Calculated properties

compound  space group  theory  result
tetragonal ZrIrPtZn  I-4m2, #119  BEEF-vdW  cell volume V 131.3 Å³; number of formula units Z 2
H2HgSiO4  Pmc21  GGA-PBEsol  cell volume V (Z = 2) 141.9 Å³; volume per atom 8.867 Å³
hexagonal MgZn₄O₅  P6₃mc, #186  MACE-MPA-0 (machine-learned potential)  cell volume V (20 atoms) 247.3 Å³; volume per atom 12.36 Å³
hcp Zn  P63/mmc  GGA-PBE  cell volume V 30.63 Å³; number of atoms in the cell 2; volume per atom 15.32 Å³
Mg2NiSn2  I41/amd  r2SCAN meta-GGA  cell volume V 419.2 Å³; number of atoms in the cell 20
VCoRhSn  F-43m  r2SCAN meta-GGA  cell volume V (Z = 4) 232.5 Å³
tetragonal Hf₅TaAg₂  P-4m2, #115  r2SCAN meta-GGA  cell volume V (8 atoms) 159.4 Å³
ullmannite-type PdSbS  -  PET-OMat-S (machine-learned potential)  cell volume V 246.3 Å³; number of formula units Z 4
tetragonal Na₂AgAsS₄  I-4, #82  MACE-MPA-0 (machine-learned potential)  cell volume V (Z = 2) 376.6 Å³
Cd3W2N6  I4/mmm  GGA-PBEsol  cell volume V (22 atoms) 287.9 Å³; volume per atom 13.08 Å³
triclinic Mg₄SnGeSi₂N₈  P1, #1  GGA-PBEsol  cell volume V 187.2 Å³; number of formula units Z 1
orthorhombic SnGeSe₂  Pmc2₁, #26  vdW-DF3-opt2  cell volume V (8 atoms) 201.0 Å³
Cu2Nb2O7  C2  GGA-PBE  cell volume V 407.5 Å³; number of formula units Z 2
monoclinic SbOCl  P2₁/c, #14  r2SCAN meta-GGA  cell volume V 256.8 Å³; number of formula units Z 4; volume per atom 21.40 Å³
orthorhombic Li₂SiS₃  Cmc2₁, #36  r2SCAN+rVV10  cell volume V (24 atoms) 462.7 Å³
tetragonal ZrMn₃Ni₁₂  P4/mmm, #123  r2SCAN meta-GGA  cell volume V (Z = 1) 185.6 Å³